Calculated properties

When Au2Ta3C2 (P-3m1) is calculated with r²SCAN, the formation energy from the elements is -0.48 eV atom⁻¹.
When InAu3Ca3 (C2/m) is calculated with r²SCAN, the formation energy from the elements is -0.76 eV atom⁻¹.
When IrLaGe3 (I4mm) is calculated with r²SCAN, the formation energy from the elements is -0.78 eV atom⁻¹.
When VAg6F12 (R-3) is calculated with r²SCAN, the formation energy from the elements is -1.76 eV atom⁻¹.
We ran mBEEF on Al3GaTlO8 (Cm) (remark: doubtful: it includes the strain energy of another functional's geometry) and found that its formation energy from the elements is -2.32 eV atom⁻¹.
When TiCs2TeO6 (Fm-3m) is calculated with PBEsol, the formation energy from the elements is -1.71 eV atom⁻¹.
When PdBiCl6 (C2/m) is calculated with r2SCAN+rVV10, the formation energy from the elements is -0.84 eV atom⁻¹.
When GaIn2P2As (Cm) is calculated with PET-OMat-S (machine-learned potential), the formation energy from the elements is -0.27 eV atom⁻¹.